First-principles data

Formula, Symmetry, Method, Remark, Result
trigonal Sr6Ru3O14, P3, r2SCAN meta-GGA, the magnetic order is undecided, maximum on-site magnetic moment 1.55 μB; volume magnetization μ_0M 0.00 T; E(lowest non-FM order) − E(FM) -10 meV per magnetic atom
AlZrMoS5, R3m, r2SCAN+rVV10, the magnetic order is undecided, maximum on-site magnetic moment 0.17 μB; volume magnetization μ_0M 0.01 T; unsigned degree of spin polarisation at E_F 39 %; E(lowest non-FM order) − E(FM) 0.0 meV per magnetic atom